DFT results

We ran PBEsol+DMFT at 600 K, paramagnetic on Cr3SeCl7 (P3m1) (double counting: following, kelvin: 600) and found that its gap of the paramagnet by DMFT is 1.8 eV, its paramagnet's largest lasting local moment along one axis by DMFT is 3.1 μB and its largest instantaneous local moment along one axis by DMFT is 3.29 μB.

When trigonal Mn$_2$TiBr$_6$ (P$\bar{3}$1m, no. 162) (double counting: following, kelvin: 600) is calculated with PBEsol+DMFT at 600 K, paramagnetic, the gap of the paramagnet by DMFT is 1.2 eV, the paramagnet's largest lasting local moment along one axis by DMFT is 4.9 μB and the largest instantaneous local moment along one axis by DMFT is 4.87 μB.

When triclinic Ca$_2$NiSbO$_6$ (P$\bar{1}$, no. 2) (double counting: following, kelvin: 600) is calculated with PBEsol+DMFT at 600 K, paramagnetic, the gap of the paramagnet by DMFT is 0.3 eV, the paramagnet's largest lasting local moment along one axis by DMFT is 1.0 μB and the largest instantaneous local moment along one axis by DMFT is 1.36 μB.

When monoclinic Mg$_5$Co$_2$O$_7$ (C2/m, no. 12) (double counting: following, kelvin: 600) is calculated with PBEsol+DMFT at 600 K, paramagnetic, the gap of the paramagnet by DMFT is 4.5 eV and the largest instantaneous local moment along one axis by DMFT is 2.90 μB.